Calculated properties

LaDy<sub>3</sub>S<sub>6</sub> (lanthanum dysprosium sulfide) (P2<sub>1</sub>/m) (600 K) was studied in r2SCAN, where its cubic forces at classical thermal displacements percent of harmonic equals 24, its four phonon percent of heat carrying phonons scattering equals 8 and its tunnelling percent of conductivity equals 15.
Within HSE06, a Se vacancy in CuY<sub>3</sub>GeSe<sub>7</sub> (P6<sub>3</sub>) (crystallographic site 6c, frac. coords. [0.09, 0.57, 0.75]) (remark: further charges may be stable) is found to have a transition level above valence band (+2/0) of 0.67 eV and a transition level below conduction band (+2/0) of 1.39 eV.
F-43m BeTe (110) on top of F-43m GaAs (110) was studied in r2SCAN+rVV10, where its work of separation equals 1.41 J/m², its shortest distance across equals 2.22 Å and its interface dipole equals -0.102 eV.
Cr<sub>3</sub>CAs(130) surface (Cmcm) (As termination above 3 Cr) was studied in r2SCAN, where its surface energy equals 1.13 J/m2.
The (100) surface of GdOCl (P4/nmm) (5.8 Å film) was studied in PBEsol, where its surface ionization energy equals 5.47 eV.
Within r2SCAN+rVV10, Li2MgI2Br2 (Cmmm) is found to have a volume of 26.6 Å³/atom.
Si substituting for Ge in SrAuCuGe2 (I-4m2) (1 in 10) was studied in r2SCAN, where its lattice constant a equals 4.370 Å, its lattice constant c equals 10.39 Å, its mean distance from the doped site to its 5 nearest neighbours equals 2.457 Å and its change in volume per atom equals -0.684 %.
Within r2SCAN+rVV10, Fm-3m PtSn<sub>2</sub> (110) on top of R-3c PrAlO<sub>3</sub> (10-14) is found to have a shortest distance across of 2.24 Å and an interface dipole of 0.68 eV.
the Mg-Ag-Zn compound Mg<sub>2</sub>Ag<sub>3</sub>Zn (Cmmm) was studied in r2SCAN, where its colour CIELAB (L*) equals 84, its colour CIELAB (a*) equals 3, its colour CIELAB (b*) equals -9 and its colour CIELAB (C*) equals 9.
Sr2GaAlTe5 (Cmc21) was studied in r2SCAN+rVV10, where its electrons per atom (filled shells, Te 5p) equals 4.7 and its band centre from the valence band top (filled shells, Te 5p) equals -2.06 eV.
the Rh-Pt-Cu compound Rh<sub>3</sub>Pt<sub>4</sub>Cu<sub>2</sub> (C2/m) was studied in r2SCAN, where its states at the Fermi level equals 1.15 per eV per atom.
Within r2SCAN+rVV10, P6<sub>3</sub>/mmc Mo<sub>2</sub>GaC (10-10) on top of P6<sub>3</sub>/mmc ScAl<sub>3</sub>C<sub>3</sub> (0001) is found to have a shortest distance across of 2.04 Å and an interface dipole of 2.08 eV.
Within optPBE-vdW, the Zr-Ta-Ru compound ZrTa<sub>2</sub>Ru (P4mm) (remark: without LO-TO splitting) is found to have a highest zone-center phonon of 214 cm-1.
Within PBEsol, the Ag-Au-In-Bi compound AgAu<sub>2</sub>InBi<sub>2</sub> (P-4m2) (in the unit cell of AgAu<sub>2</sub>InSb<sub>2</sub>) is found to have a density of states within about 0.2 eV of the Fermi level of 0.365 states/eV per atom, an elastic constant C11 of 111.9 GPa, an elastic constant C12 of 116.4 GPa, an elastic constant C13 of 98.06 GPa, an elastic constant C33 of 125.2 GPa and an elastic constant C44 of 8.11 GPa.
Within LDA, antifluorite dimagnesium carbide (biaxially strained by +2.25% in the (110) plane, cell otherwise fixed) is found to have a lowest optical phonon at the zone centre (negative if imaginary) of 352.5 cm⁻¹, a mean electronic relative permittivity of 8.800 and a long-wavelength refractive index (mean over directions) of 2.966.
Ga on Zn's site next to a vacancy of Zn in InGaZnO4 (P2/m) (an ordered alloy) was studied in r2SCAN (remark: the host may rearrange around Ga_Zn–v_Zn(+2); a lower state of Ga_Zn–v_Zn(+2) may be missing), where its metastable transition level above valence band (+2/+1) equals 0.07 eV.
ZrTiSSe<sub>3</sub> (P3m1) was studied in LDA (remark: doubtful: it includes the strain energy of another functional's geometry), where its formation energy equals -1.38 eV/atom.
Within r2SCAN+rVV10, a (0001) slab of Y<sub>6</sub>WO<sub>12</sub> (yttrium tungsten oxide) (R-3) is found to have a surface ionization energy of 6.18 eV.
Within r2SCAN, the Mg-Au-Bi compound Mg<sub>4</sub>Au<sub>5</sub>Bi (P4/mmm) is found to have a mean Bader basin volume (Mg) of 5.7 Å³, a mean Bader basin volume (Au) of 28.2 Å³ and a mean Bader basin volume (Bi) of 25.1 Å³.
Ge<sub>3</sub>SeTe<sub>2</sub> (P3m1) (+1.2% equibiaxial strain in (0001)) was studied in PET-OMat-S (machine-learned potential), where its volume equals 27.0 Å³/atom.
Ba<sub>6</sub>Rb<sub>2</sub>Sb<sub>5</sub>HO (I4/mcm) was studied in r2SCAN, where its volume equals 37.2 Å³/atom.
NiS2O6 (R3) was studied in r2SCAN+U+rVV10, where its gap slope with pressure equals -4.4 meV/GPa, its calculated gap slope with log volume equals 0.11 eV, its calculated least direct gap slope with log volume equals -0.14 eV, its log moment slope with log volume equals -0.02 and its hydrostatic bulk modulus equals 24.9 GPa.
Ba2CaSe3 (Fddd) was studied in r2SCAN+rVV10, where its energy above hull equals 45 meV/atom, its cohesive energy equals 4.79 eV/atom and its density equals 4.70 g/cm³.
C<sub>23</sub>H<sub>13</sub>NO<sub>2</sub> (P2<sub>1</sub>/m) was studied in r2SCAN+SOC, where its valence spin splitting equals 0.00 meV, its valence spin splitting coefficient α equals 0.00 eV Å, its conduction spin splitting equals 0.00 meV and its conduction spin splitting coefficient α equals 0.00 eV Å.